HfCoGe2 (P4/nmm); r2SCAN; magnetic moment: 0.0 μB per atom
DyLiO2 (P21/c); r2SCAN; electron effective mass along an axis tilted 8 degrees from [10−1]: 0.39 mₑ; electron effective mass along [010]: 0.52 mₑ; electron effective mass along an axis tilted 9 degrees from [101]: 0.55 mₑ